First-principles data

Task: estimate the GGA-PBEsol result for AlGaO3 (R-3).
Answer: cell volume V (hexagonal axes, 30 atoms) 278.3 Å³ and volume per atom 9.277 Å³

Q: What does rVV10 give for I4BrF3 (No. 44)?
A: The cell volume V is 476.3 Å³, the number of formula units Z is 2 and the volume per atom is 29.77 Å³.

Task: estimate the LDA result for Co2NbSi2 (I4/mmm).
Answer: cell volume V 122.6 Å³ and number of atoms in the cell 10

Task: estimate the HSE result for LaMoO3 (Pnma).
Answer: cell volume V (20 atoms) 262.6 Å³

Task: estimate the r²SCAN result for AuBr (No. 225) (remark: doubtful).
Answer: cell volume V 189.8 Å³ and number of formula units Z 4

Q: What does GGA-PBE give for GaYN2 (P3m1)?
A: The cell volume V (4 atoms) is 60.58 Å³ and the volume per atom is 15.14 Å³.

Task: estimate the Stillinger-Weber (force field) result for Cd5ZnSe5Te (P3).
Answer: cell volume V (12 atoms) 333.0 Å³

Q: What does PET-MAD-S 1.6 (machine-learned potential) give for SrN6 (No. 70)?
A: The cell volume V (Z = 8) is 837.4 Å³ and the volume per atom is 14.95 Å³.